With optB88-vdW, we obtain for strontium titanium hafnium oxide (SrTi2HfO6) (R32, rhombohedral) (remark: another spin order may be lower) a total spin moment per formula unit of 1.52 μB.
Calculations on Nb2SiO5 (P-1, triclinic) with r2SCAN meta-GGA yield a total spin moment per formula unit of 0.50 μB.
Calculations on CaZnSnN2 (P4/nmm) with r2SCAN meta-GGA yield a total spin moment per formula unit of 0.00 μB.
With r²SCAN+rVV10, we obtain for AlGeSb (P-3m1) a total spin moment per formula unit of 0.00 μB.
With r²SCANh, we obtain for calcium copper phosphide (CaCuP) (P6_3/mmc, hexagonal) a total spin moment per formula unit of 0.00 μB.
Calculations on calcium iron oxide (Ca2Fe2O5) (C2/c, monoclinic) with r²SCAN+U yield a total spin moment per formula unit of 0.00 μB.
With r2SCAN meta-GGA, we obtain for Ca(SH)2 (P-3m1, trigonal) a total spin moment per formula unit of 0.00 μB.
With r²SCAN+U, we obtain for NaTl2CeI6 (R3) a total spin moment per formula unit of 1.0 μB.
Calculations on thallium gold chloride (TlAuCl4) (P4/mcc, tetragonal) with r²SCAN+rVV10 yield a total spin moment per formula unit of 0.00 μB.